Calculated properties

Q: What does DFT (r2SCAN) give for AgGa(SeO4)2 in C2/m?
A: The electron effective mass is 0.43 m_e.

Q: What does DFT (r2SCAN) give for monoclinic PbSeO4 in P21/c?
A: The electron effective mass is 0.66 m_e.

Task: estimate the HISS result for orthorhombic SrSn4Se5 in Immm.
Answer: electron effective mass 0.16 m_e

Q: What does r2SCAN+U give for trigonal LiSrCrF6 in P312?
A: The electron effective mass is 12.00 m_e.

Task: estimate the r2SCAN+rVV10 result for orthorhombic LaCrTe3 in Pnma.
Answer: electron effective mass 1.80 m_e

Task: estimate the DFT (r2SCAN) result for orthorhombic Ag2AlF5 in Cmcm.
Answer: electron effective mass 0.66 m_e

Task: estimate the r2SCAN+rVV10 result for orthorhombic RbDyZnTe3 in Cmcm.
Answer: electron effective mass 0.51 m_e

Task: estimate the r2SCAN+rVV10 result for Cs2TeI4Br2 in I4/mmm.
Answer: electron effective mass 0.33 m_e

Q: What does r2SCAN+rVV10 give for Nb2S2IBr in Imm2?
A: The electron effective mass is 1.40 m_e.

Task: estimate the DFT (LDA) result for orthorhombic FrCuO in Cmcm.
Answer: electron effective mass 1.17 m_e

Task: estimate the r2SCAN+rVV10 result for monoclinic Hg(NO3)(OH) in P21/c.
Answer: electron effective mass 0.66 m_e

Task: estimate the r2SCAN+rVV10 result for InSiAs in Imm2.
Answer: electron effective mass 0.30 m_e